First-principles data

AuSbSe$_2$ (#166)
functional: GAM
cell volume per atom: 25.9 A^3/atom

8H-ZnS (P63mc), at 600 K
functional: r2SCAN
frequency below which phonons contribute 50% of κ$_L$ in 100 nm grains: 69 1/cm
frequency below which phonons contribute 90% of κ$_L$ in 100 nm grains: 135 1/cm

Zr$_2$TaNb$_5$Se$_{12}$ (#1)
functional: MACE-MPA-0+D3(BJ) (machine-learned potential)
lowest optical-branch frequency at the BZ center (negative for an imaginary mode): 38.82 1/cm

NiAs-type NbS
functional: PET-OMAD-S (machine-learned potential)
G$_H$: 102.0 GPa
E$_{Hill}$: 256.9 GPa
elastic tensor component C$_{11}$: 243.9 GPa
elastic tensor component C$_{12}$: 120.4 GPa
elastic tensor component C$_{13}$: 142.6 GPa
elastic tensor component C$_{33}$: 329.0 GPa

Zr4GaC3 (P63/mmc), (10-10) surface, ending in Ga (out of Zr2GaC2) over 2 Zr (out of Zr4C2), 2 C (out of Zr2GaC2), Zr2Ga (out of Zr2GaC2), Zr2C2 (out of Zr4C2), Zr2C2 (out of Zr2GaC2) and Zr2GaC2
functional: r2SCAN
γ$_{surf}$: 1.93 J m-2

hexagonal GaN, Zn$_{\mathrm{Ga}}$–Be$_{\mathrm{Ga}}$ center
functional: r2SCAN
pair binding energy (> 0 is attractive) for Be$_{\mathrm{Ga}}^{×}$ + Zn$_{\mathrm{Ga}}$′ -> (Be$_{\mathrm{Ga}}$–Zn$_{\mathrm{Ga}}$)′: 0.33 eV
pair binding energy (> 0 is attractive) for Be$_{\mathrm{Ga}}$′ + Zn$_{\mathrm{Ga}}$′ -> (Be$_{\mathrm{Ga}}$–Zn$_{\mathrm{Ga}}$)′′: -0.44 eV

Ba2AgLiTe2F2 (P-4m2), +4.5% shear strain between [001] and [100]
functional: r2SCAN
average distance from each atom to its closest neighbor: 2.731 angstrom
minimum distance from Te to its nearest neighbors: 2.797 angstrom
distance from Te to its farthest first-shell neighbor: 2.895 angstrom

La$_4$Ag$_5$Sb$_7$ (#121)
functional: r2SCAN+rVV10
electric field gradient V$_{zz}$ at La: 4.60 ×10²¹ V/m²
asymmetry parameter of the electric field gradient at La: 0.45
La quadrupolar coupling magnitude: 22.9 MHz
highest-frequency La NQR line: 4.81 MHz

MgTe (#63)
functional: r2SCAN+rVV10
effective mass of electrons in the layer plane: 0.35 mₑ
density of states effective mass for electrons: 0.75 mₑ
electron effective density of states (Nc) at 300 K: 1.6e+19 cm^-3
energy offset of the second conduction band from the first: 0.10 eV
hole effective mass: 0.85 mₑ
effective hole mass in the layer plane: 1.3 mₑ

TaNbVW (#47)
functional: r2SCAN
5d-projected electron count per W site in the occupied bands: 5.0
occupied W 5d band center relative to the Fermi level: -2.09 eV

YCu$_5$(10$\bar{1}$0) on top of YNbO$_4$(010)
functional: r2SCAN+rVV10
remark: this method failed a lab check: work of separation
W$_{sep}$: 1.47 J m-2

Ge$_2$Sb$_2$Te$_5$(0001) on top of SrO(100)
functional: r2SCAN+rVV10
W$_{sep}$: 0.34 J m-2
smallest cross-interface atomic separation: 3.50 angstrom
interface dipole Δ: 0.65 eV

Tb$_3$CuSiSe$_7$ (#173)
functional: r2SCAN
elastic shear modulus: 30.6 GPa
elastic modulus: 78.9 GPa
ν: 0.29
volumetric mass density: 6.70 g/cm³
B: 60.9 GPa
universal anisotropy index A^U: 0.47
measured: density = 6.595 g/cm³ (hexagonal, calculated from X-ray cell)

TaSe5 (Cmcm)
functional: r2SCAN+rVV10
real part of the dielectric constant at a wavelength of 633 nm: 0.51
imaginary dielectric function ε$_2$(633 nm): 6.6

MgCl2 on SnS2
functional: r2SCAN+rVV10 with HSE06 band edges
remark: this method failed a lab check: barrier for holes
ΔE$_v$ (SnS$_2$ relative to MgCl$_2$): 1.82 eV

SrZnNiF$_6$ (#163)
functional: r2SCAN+U
energy above the ground-state hull: 13 meV per atom
volumetric mass density: 4.29 g/cm³

RbKMg$_2$Sb$_2$ (#99)
functional: r2SCAN+rVV10
cell volume per atom: 32.5 A^3/atom

Sc$_3$TiMnP$_5$ (#160)
functional: r2SCAN+rVV10
volumetric mass density: 3.81 g/cm³
signed distance to the hull of all other phases (positive above): 32 meV per atom
cohesive energy: 5.25 eV per atom
total DOS at the Fermi energy: 0.28 per eV per atom

TaNiS3 (P21/m)
functional: r2SCAN+rVV10
Ni 3d contribution to N(E$_F$) in states per eV per Ni atom: 0.96
Ta 5d contribution to N(E$_F$) in states per eV per Ta atom: 0.31
S 3p contribution to N(E$_F$) in states per eV per S atom: 0.27

SrCa$_3$Si$_2$ (#26)
functional: HSE06
calculated energy band gap: 0.84 eV

Ti$_2$Fe$_2$Co$_2$SnGe (#99)
functional: r2SCAN
largest atomic magnetic moment: 1.61 μ_B
saturation magnetic polarisation J$_s$: 0.00 T
spin polarization ratio at the Fermi energy (absolute value): 0.00 %
energy gain of the FM state over the most stable alternative spin configuration: -60 meV per magnetic atom

HfFeAl$_5$ (#123), under an applied pressure of 10 GPa
functional: SCAN
average DOS within approximately ±0.2 eV of the Fermi level: 0.358 states/eV per atom

HfS$_2$ (#166), +0.5% axial strain in the [0001] direction
functional: LDA
calculated minimum direct band gap: 1.793 eV

LaPd$_4$CuGa$_2$ (#166)
functional: r2SCAN
calculated energy band gap: 0.00 eV